* chalcopyrite magnesium germanium arsenide: DD-RSH-CAM with spin-orbit coupling computed bandgap energy 1.6 eV
* S2Sb in C2/m: GW (G0W0 from r2SCAN) computed bandgap energy 1.4 eV
* CuGaBr4 in C2: r2SCANh computed bandgap energy 3.1 eV
* Ti2Cu3Ga in P4/mmm, on the lattice of Ti2Ru3Ga: hybrid DFT (HSE06) computed bandgap energy 0.0 eV